Computed values

With MACE-MPA-0 (machine-learned potential), we obtain for BaCaTaNbO6 (F-43m, cubic) a unit-cell volume of 545.8 Å³ and a number of atoms in the cell of 40.

With PET-OMAD-S (machine-learned potential), we obtain for ordered CoGe0.25Si0.75 (R3, rhombohedral) a conventional cell volume (hexagonal axes) of 261.0 Å³ and a number of atoms in the cell of 24.

Calculations on Ga6AlInN8 (Cm, monoclinic) with DFT-PBEsol yield a unit-cell volume of 375.3 Å³, a number of formula units Z of 2 and a volume per atom of 11.73 Å³.

Calculations on Zr2Se3 (C2/m, monoclinic) with DFT-r2SCAN yield a volume of the unit cell (Z = 4) of 465.0 Å³.